Computed values

[GGA-PBEsol] monoclinic ZnSnPb2Se4 in Pm: unit cell volume (Z = 1) = 249.3 Å³, volume per atom = 31.16 Å³
[MACE-MPA-0 (machine-learned potential)] hexagonal Ca2SiO4 in P6_3mc: cell volume V (14 atoms) = 201.3 Å³
[PET-OMat-S (machine-learned potential)] monoclinic TaLuO4 in P2/c: unit cell volume (Z = 2) = 150.8 Å³, volume per atom = 12.57 Å³
[r²SCAN] orthorhombic RhMgCa in Pnma: unit cell volume = 251.9 Å³, number of formula units Z = 4
[B3LYP] AlB2-type YSi2: unit cell volume (Z = 1) = 59.49 Å³
[r²SCAN] cubic CuNi6Fe in Fm-3m: cell volume V = 344.6 Å³, number of formula units Z = 4
[rev-vdW-DF2] monoclinic GeS3 in P2_1/m: unit cell volume = 175.0 Å³, number of formula units Z = 2
[r²SCAN] orthorhombic Sn7Ru2Y3 in Cmmm: unit cell volume = 583.0 Å³, number of formula units Z = 2, volume per atom = 24.29 Å³
[r²SCAN] TaMoAs2 in P-3m1: conventional cell volume (Z = 1) = 66.88 Å³
[SevenNet-l3i5 (machine-learned potential)] ceria (CeO2) in Fm-3m: volume of the conventional unit cell = 163.2 Å³, number of formula units Z = 4
[EAM (force field)] Pd5Cu in P-6m2: conventional cell volume (Z = 1) = 86.67 Å³, volume per atom = 14.45 Å³
[r²SCAN] tetragonal ZnSr4 in I4/m: volume of the conventional unit cell (Z = 2) = 446.7 Å³
[GGA-PBEsol] tetragonal Pt2Nb3 in I4/mmm: cell volume = 166.7 Å³, number of atoms in the cell = 10
[r²SCAN] tetragonal PbNi2Ca in P4mm: conventional cell volume (Z = 3) = 238.7 Å³
[r²SCAN] orthorhombic Ta3Pb2TlO10 in Cmcm: cell volume (Z = 4) = 882.6 Å³
[optB88-vdW] trigonal ZrSSe in P-3m1: cell volume V (Z = 2) = 147.7 Å³, volume per atom = 24.62 Å³
[GGA-PBEsol] cubic SnK2F6 in Fm-3m: unit cell volume = 605.1 Å³, number of atoms in the cell = 36
[r2SCANh] triclinic GaLuCs2O4 in P1: volume of the unit cell (Z = 4) = 679.0 Å³
[r²SCAN] SrAg4Ge2 in Cmmm: cell volume = 285.2 Å³, number of atoms in the cell = 14
[PET-OMat-S (machine-learned potential)] monoclinic Ge2BiSb3Te4Se4 in Cm: unit cell volume = 893.6 Å³, number of formula units Z = 2
[EAM (force field)] tetragonal CuNi4 in I4/mmm: conventional cell volume (Z = 2) = 110.7 Å³, volume per atom = 11.07 Å³
[optB88-vdW] rhombohedral Bi2InSe4 in R-3m: unit cell volume (hexagonal axes, 21 atoms) = 609.6 Å³
[GGA-PBEsol] orthorhombic Ag5IrSc6 in Cmmm: volume of the unit cell = 450.6 Å³, number of formula units Z = 2
[PET-OMat-S (machine-learned potential)] trigonal Ca2H3Br in P-3m1: unit cell volume = 91.55 Å³, number of atoms in the cell = 6
[HISS] orthorhombic PtCoSi2 in Pmc2_1: unit-cell volume = 102.4 Å³, number of formula units Z = 2, volume per atom = 12.80 Å³
[PET-OMat-S (machine-learned potential)] L12 TiAl3 in Pm-3m: cell volume = 63.00 Å³, number of formula units Z = 1
[r2SCAN+rVV10] NbMo5 in Cmmm: conventional cell volume (12 atoms) = 190.4 Å³
[rev-vdW-DF2] hexagonal MoNb2TaS8 in P-6m2: unit cell volume (Z = 1) = 228.0 Å³, volume per atom = 19.00 Å³
[HISS] orthorhombic Ni2TaSi2 in Fmmm: unit cell volume = 248.3 Å³, number of formula units Z = 4
[SCAN+rVV10] cubic Ca3SrO4 in Pm-3m: unit-cell volume = 117.4 Å³, number of formula units Z = 1, volume per atom = 14.68 Å³
[r2SCAN+rVV10] CaCuTeF in P4/nmm: volume of the unit cell (8 atoms) = 148.0 Å³
[r²SCAN] monoclinic SbAs3O6 in P2_1: unit cell volume = 333.8 Å³, number of atoms in the cell = 20